DFT results

Within r²SCAN, CuNiS2 (copper nickel sulfide) (Pmn21) is found to have a formation energy from the elements of -0.38 eV atom⁻¹. Within HSEsol, CsSnI3 (cesium tin iodide) (Pnma) (remark: it relaxed far from the starting structure) is found to have a formation energy from the elements of -1.02 eV atom⁻¹.